Calculated properties

Compound  Symmetry  Theory  Calculated band-gap energy [eV]
triclinic CdGa2Se3Te  No. 1  DD-RSH-CAM  2.42
tetragonal Ta2Pd18In3Ga  No. 139  PBEsol  0.00